Simulation summary

crystal & space group & method & remark & result \\
\hline
NiMn2N2 & I4/mmm, #139 & DFT-r2SCAN & - & cell volume V 97.40 Å³; number of atoms in the cell 10 \\
AgMnIO6 & P312, #149 & r2SCAN+U & - & cell volume V 113.8 Å³; number of atoms in the cell 9 \\
NaGe6 & Cmcm, #63 & HSE03 & - & cell volume V 629.4 Å³; number of formula units Z 4 \\
ZrMo2O8 & P-3m1, #164 & MACE-MPA-0+D3(BJ) (machine-learned potential) & - & cell volume V 191.0 Å³; number of formula units Z 1; volume per atom 17.37 Å³ \\
Hf3S4Se2 & P-3m1, #164 & rVV10 & - & cell volume V (9 atoms) 213.4 Å³; volume per atom 23.71 Å³ \\
HfTiAg & P4/nmm, #129 & vdW-DF3-opt2 & - & cell volume V (6 atoms) 110.8 Å³ \\
Ni2In2O5 & C2/c & r2SCAN+U & - & cell volume V 405.0 Å³; number of formula units Z 4 \\
Bi2Nb4O13 & C2 & r2SCAN+rVV10 & - & cell volume V 521.0 Å³; number of atoms in the cell 38 \\
Hg2SO4 & P2/c, #13 & DFT-PBE & - & cell volume V (14 atoms) 259.1 Å³ \\
Nb2TiVSi4 & Pmm2, #25 & DFT-PBEsol & - & cell volume V 117.3 Å³; number of formula units Z 1 \\
Ga2Al3InP4As2 & Cm, #8 & GFN1-xTB (tight binding) & - & cell volume V 541.1 Å³; number of formula units Z 2 \\
Mg2CdZnS4 & I-42m, #121 & DFT-r2SCAN & - & cell volume V 358.4 Å³; number of formula units Z 2; volume per atom 22.40 Å³ \\
TiTaMoAl & Cmm2, #35 & DFT-r2SCAN & - & cell volume V (8 atoms) 131.0 Å³ \\
Ag2HgI4 & I-42m, #121 & DFT-r2SCAN & - & cell volume V (14 atoms) 539.0 Å³ \\
In2PSb & Cm & DFT-r2SCAN & - & cell volume V 482.1 Å³; number of atoms in the cell 16 \\
Cr3Ni & Pm-3n, #223 & MS-PBEl & - & cell volume V (8 atoms) 87.63 Å³; volume per atom 10.95 Å³ \\
CsBaF3 & Pnma, #62 & DFT-HSE06 & - & cell volume V 499.6 Å³; number of atoms in the cell 20 \\
PNO2F6 & Cmmm, #65 & rVV10 & doubtful: two programs disagree under rVV10 & cell volume V 236.9 Å³; number of atoms in the cell 20; volume per atom 11.85 Å³ \\
In2S5 & C2/m, #12 & rev-vdW-DF2 & - & cell volume V (Z = 2) 329.4 Å³; volume per atom 23.53 Å³ \\
La2AsTe & P4/mmm, #123 & DFT-r2SCAN & - & cell volume V 127.8 Å³; number of atoms in the cell 4 \\
W2RhNi & Pmm2, #25 & MACE-MPA-0 (machine-learned potential) & - & cell volume V 56.66 Å³; number of formula units Z 1; volume per atom 14.16 Å³ \\
Hg2Pb3S3Se2 & Imm2 & PET-OMat-S (machine-learned potential) & - & cell volume V (Z = 2) 521.9 Å³ \\
Hf2MoPd & P4/mmm, #123 & DFT-PBEsol & - & cell volume V (Z = 1) 70.56 Å³ \\
MgSO4 & Cmcm & SevenNet-0 (machine-learned potential) & - & cell volume V 298.8 Å³; number of formula units Z 4 \\